Simulation summary

formula; symmetry; theory; direct absorption edge (α = 1 μm⁻¹) [eV]; computed absorption onset energy minus bandgap [eV]; direct absorption edge (α = 10 μm⁻¹) [eV]; direct-transition absorption coefficient α(589 nm) [per μm]; ideal solar conversion efficiency of a 0.5 micron thick PV cell without phonon-assisted absorption [%]
AcNpO4(OH)2; P-1; r2SCAN shifted to the HSE06 gap; 3.42; 0.21; 4.33; 0.00; 1.3
barium selenite; Pnma; r2SCAN shifted to the HSE06 gap; 5.53; 0.08; 5.68; 0.00; 0.0
Br2Cs2I4Th; C2/m; r2SCAN+rVV10 shifted to the HSE06 gap; 4.25; 0.16; 4.32; 0.00; 0.0
C12H12Ag2CoN8; P-421c; r2SCAN+rVV10 shifted to the HSE06 gap; 4.45; 0.02; 4.63; 0.00; 0.0
Li2S6UY2; C2/m; r2SCAN shifted to the HSE06 gap; 2.76; 0.04; 4.36; 0.00; 5.2
Na2HI; P4/nmm; r2SCAN shifted to the HSE06 gap; 5.05; 0.08; 5.38; 0.00; 0.0
C8H3F2NO; P2_12_12_1; r2SCAN+rVV10 shifted to the HSE06 gap; 4.31; 0.50; 4.40; 0.00; 0.1
Ba2Fe2O13Ti4; C2/m; r2SCAN+U shifted to the HSE06 gap; 3.88; 0.05; 4.11; 0.00; 0.1